Simulation summary

With r²SCAN, we obtain for Hf$_{4}$FeCoP$_{2}$ [Pm] a mean Bader atomic volume of hafnium of 14.2 Å3, a mean Bader atomic volume of iron of 17.3 Å3, a mean Bader atomic volume of cobalt of 16.9 Å3 and a mean Bader atomic volume of phosphorus of 19.5 Å3.